Computed values

With DFT (r2SCAN), we obtain for Cd on the Ag site in Ag3K2RbSb2 (No. 166) (1-in-12 replacement) a calculated width of the largest electronic gap close to EF of 1.365 eV and a calculated energy gap between occupied and unoccupied states of 0.000 eV.

Calculations on vanadium on the Cd site (site 1 of 3) in Cd5MgTe6 (No. 146) (1-in-10 replacement) with hybrid DFT (HSE06) (remark: doubtful) yield a calculated width of the largest electronic gap close to EF of 1.122 eV.